DFT results

orthorhombic NaMgF3 (010)/orthorhombic NaAlF4 (010) by r²SCAN+rVV10 → ideal work of separation (W_sep) 0.613 J m⁻², shortest film–substrate distance 2.14 Å, interface dipole 1.34 eV
tetragonal YSi2 (101)/orthorhombic SrSn (001) by r²SCAN+rVV10 → ideal work of separation (W_sep) 1.12 J m⁻², shortest film–substrate distance 2.78 Å, work function of the film minus that of the substrate 0.12 eV